Simulation summary

[DFT-r2SCAN] PdSnS2 [R-3m, #166]: formation energy from the elements = -0.33 eV per atom